At the r2SCAN+rVV10 with HSE06 band edges level, a ScF3(100)/BaSnO3(100) junction shows a ΔEv (film relative to the substrate) of -5.85 eV and a ΔEc (film relative to the substrate) of 0.36 eV.
At the r2SCAN+rVV10 with HSE06 band edges level, a Na2Te(111)/rhombohedral LaAlO3(0001) junction shows a ΔEv (film relative to the substrate) of 2.69 eV and a ΔEc (film relative to the substrate) of 0.16 eV.
At the r2SCAN+rVV10 with HSE06 band edges level, a Ca3Ti2O7(100)/hexagonal CuAlO2(10-10) junction shows a ΔEv (film relative to the substrate) of 0.02 eV and a ΔEc (film relative to the substrate) of 0.55 eV.
At the r2SCAN+rVV10 with HSE06 band edges level, a HfSe3(101)/WO3(001) junction, fit 2 shows a ΔEv (film relative to the substrate) of 2.00 eV and a ΔEc (film relative to the substrate) of 1.17 eV.
At the HSE06 level, an InGaP2(100) [zincblende (110)]/CdSnP2(110) junction (remark: not checked against measurements) shows a ΔEv (film relative to the substrate) of -0.05 eV and a ΔEc (film relative to the substrate) of 0.54 eV.
According to r2SCAN+rVV10 with HSE06 band edges, Fm-3m CaS(100) on Pca21 CoAsS(010) has a ΔEv (film relative to the substrate) of -0.0996 eV and a ΔEc (film relative to the substrate) of 1.51 eV.
At the r2SCAN+rVV10 with HSE06 band edges level, a CaZnF4(112)/YF3(101) junction shows a ΔEv (film relative to the substrate) of 1.02 eV and a ΔEc (film relative to the substrate) of -1.47 eV.
At the r2SCAN+rVV10 with HSE06 band edges level, a GdTaO4(001)/CaF2(110) junction (remark: 4f levels left out) shows a ΔEv (film relative to the substrate) of 1.96 eV and a ΔEc (film relative to the substrate) of -1.93 eV.
According to r2SCAN+rVV10 with HSE06 band edges, a GaAs(110)/Ga2AsP(100) [zincblende (110)] junction, fit 3 (remark: this method missed its lab check) has a ΔEv (film relative to the substrate) of 0.17 eV and a ΔEc (film relative to the substrate) of -0.28 eV.
According to r2SCAN+rVV10 with HSE06 band edges, a ZnGeP2(110)/CaF2(110) junction has a ΔEv (film relative to the substrate) of 5.31 eV and a ΔEc (film relative to the substrate) of -2.31 eV.
According to r2SCAN+rVV10 with HSE06 band edges, a SrMg2As2(0001)/orthorhombic CsPbBr3(010) junction has a ΔEv (film relative to the substrate) of 0.770 eV and a ΔEc (film relative to the substrate) of 0.961 eV.
According to r2SCAN+rVV10 with HSE06 band edges, a HgF2(111)/GaAs(111)A junction, fit 3 has a ΔEv (film relative to the substrate) of -1.97 eV and a ΔEc (film relative to the substrate) of -0.786 eV.
According to r2SCAN+rVV10 with HSE06 band edges, I41/amd LuPO4(110) on R-3m CuInO2(01-12), fit 2 has a ΔEv (film relative to the substrate) of -3.51 eV and a ΔEc (film relative to the substrate) of 3.09 eV.
According to r2SCAN+rVV10 with HSE06 band edges, a GdScO3(100)/GaP(110) junction (remark: 4f levels left out) has a ΔEv (film relative to the substrate) of -2.60 eV and a ΔEc (film relative to the substrate) of 1.47 eV.
At the r2SCAN+rVV10 with HSE06 band edges level, a HfS2(0001)/SiSe2(010) junction shows a ΔEv (film relative to the substrate) of -0.251 eV and a ΔEc (film relative to the substrate) of -1.06 eV.
According to r2SCAN+rVV10 with dielectric-dependent hybrid r2SCAN band edges, F-43m CuBr(100) on P-4m2 InGaAs2(001) [zincblende (100)], fit 3 (remark: not checked against measurements) has a ΔEv (film relative to the substrate) of -0.34 eV and a ΔEc (film relative to the substrate) of 1.75 eV.
At the r2SCAN+rVV10 with HSE06 band edges level, a Ba2ZrO4(001)/InSe(0001) [P63/mmc] junction shows a ΔEv (film relative to the substrate) of 0.491 eV and a ΔEc (film relative to the substrate) of 3.98 eV.
According to r2SCAN+rVV10 with HSE06 band edges, a PdSe2(001)/AgGaS2(101) junction has a ΔEv (film relative to the substrate) of 0.83 eV.
At the r2SCAN+rVV10 with HSE06 band edges level, a TlCl(110)/BeSe(110) junction shows a ΔEv (film relative to the substrate) of -1.50 eV and a ΔEc (film relative to the substrate) of -2.57 eV.
At the r2SCAN+rVV10 with HSE06 band edges level, a RbI(100)/AlTaO4(010) junction shows a ΔEv (film relative to the substrate) of 1.33 eV and a ΔEc (film relative to the substrate) of 0.950 eV.
At the r2SCAN+rVV10 with HSE06 band edges level, R-3m Ba3As2O8(0001) on R-3c Al2O3(0001) shows a ΔEv (film relative to the substrate) of 0.00178 eV and a ΔEc (film relative to the substrate) of -1.92 eV.
At the r2SCAN+rVV10 with HSE06 band edges level, Fm-3m BaO(100) on P21/c La2Si2O7(011) shows a ΔEv (film relative to the substrate) of 1.52 eV and a ΔEc (film relative to the substrate) of -2.20 eV.
According to r2SCAN+rVV10 with HSE06 band edges, an AlAs(110)/CuGaO2(01-12) junction has a ΔEv (film relative to the substrate) of 0.457 eV and a ΔEc (film relative to the substrate) of -0.00338 eV.
According to r2SCAN+rVV10 with HSE06 band edges, a Nb2Se9(001)/MgGeAs2(001) junction has a ΔEv (film relative to the substrate) of 0.01 eV and a ΔEc (film relative to the substrate) of -0.01 eV.